First-principles data

Compound; Space group; Theory; Result
Al5Co2Ru3; R-3m; PET-OMat-S (machine-learned potential); "unit cell volume (hexagonal axes) 385.5 Å³; number of atoms in the cell 30"
Ni16Ta6Ge3As4; I4/mmm; r2SCAN meta-GGA; cell volume (Z = 2) 726.7 Å³
Ba3SiAlSn2; Imm2; PET-MAD-S 1.6 (machine-learned potential); volume of the conventional unit cell (14 atoms) 484.1 Å³
Co5Fe; P4/mmm; r2SCAN meta-GGA; "cell volume V 66.66 Å³; number of formula units Z 1"
Rb2ZnNiCl6; P-3m1; MACE-MPA-0+D3(BJ) (machine-learned potential); cell volume V (10 atoms) 252.6 Å³
trigonal Rb2GeF6; -; r2SCAN+D3(BJ); "volume of the conventional unit cell 137.5 Å³; number of atoms in the cell 9"
Al3MnNiPtZr3; P-6; MACE-MPA-0 (machine-learned potential); volume of the conventional unit cell (9 atoms) 150.2 Å³
Na3PO4; I-42m; r2SCAN meta-GGA; "volume of the unit cell 215.8 Å³; number of formula units Z 2"
Tl2Pb(TeO3)2; R-3m; r2SCAN+rVV10; unit cell volume (hexagonal axes, Z = 3) 650.4 Å³
LiHNb2O6; R3; PET-OMAD-S (machine-learned potential); "conventional cell volume (hexagonal axes, Z = 3) 287.4 Å³; volume per atom 9.579 Å³"
BiCsSSe; R3m; r2SCAN meta-GGA; unit-cell volume (hexagonal axes, 12 atoms) 389.6 Å³
Al3Ga2P5; I-4m2; SCAN; "volume of the conventional unit cell 406.7 Å³; number of formula units Z 2"
Hf6N; P-31m; DFT (PBEsol); conventional cell volume (7 atoms) 133.7 Å³
GaPtSr; P2_13; r2SCAN meta-GGA; "unit cell volume 301.1 Å³; number of atoms in the cell 12"
PbNi2Y; P6_3/mmc; DFT (PBEsol); "volume of the unit cell 141.5 Å³; number of atoms in the cell 8"
La2Pd2Tl; P4/mbm; MACE-MPA-0 (machine-learned potential); "unit cell volume 254.8 Å³; number of formula units Z 2; volume per atom 25.48 Å³"
Sn3SSe3Te2; P3m1; rVV10; "unit cell volume 255.4 Å³; number of atoms in the cell 9"
RbGeOF; Pna21; HSE06 hybrid DFT; unit-cell volume (Z = 4) 376.0 Å³
HfMgN2; R-3m; MS1; "volume of the unit cell (hexagonal axes) 133.5 Å³; number of atoms in the cell 12; volume per atom 11.12 Å³"
La3B2C2As2; C2/m; DFT (PBEsol); unit cell volume (18 atoms) 361.6 Å³
LaNi5Si3; Cmcm; r2SCAN meta-GGA; "unit cell volume 501.8 Å³; number of atoms in the cell 36"
AgKS; Pnma; HSEsol; "cell volume V 376.0 Å³; number of atoms in the cell 12"
BiY2SbO6; R3; MACE-MPA-0+D3(BJ) (machine-learned potential); "cell volume (hexagonal axes) 492.9 Å³; number of atoms in the cell 30"
PbSiCSn; Pmm2; rev-vdW-DF2; unit cell volume (4 atoms) 90.85 Å³